DFT results

Q: What does r2SCAN+rVV10 give for ZnBa2Se3 (space group Pnma)?
A: The bulk modulus is 42 GPa.

Experiment gives Al2Be3Si6O18 (P6/mcc) a formation enthalpy of -9007 kJ/mol (beryl, 298 K).
Q: What does optB88-vdW give for Al2Be3Si6O18 beryl?
A: The energy of formation is -3.04 eV/atom.

Task: estimate the r2SCAN+rVV10 result for a-Ge–Se (27 at.% Ge and 73 at.% Se) (remark: a learned potential made the glass).
Answer: harmonic heat capacity (500 K) 0.316 J/(g K) and harmonic heat capacity (600 K) 0.318 J/(g K)

Task: estimate the r2SCAN result for Zn2Mg5Se3Te4 (space group R3m).
Answer: energy of formation -1.07 eV/atom